Simulation summary

Within r2SCAN, HfPS [Immm] is found to have a (ρλ)_max (worst transport axis) of 267 ×10⁻¹⁶ Ω m². VNiP [P-62m] was studied in r2SCAN, where its (ρλ)_max (worst transport axis) equals 36.6 ×10⁻¹⁶ Ω m².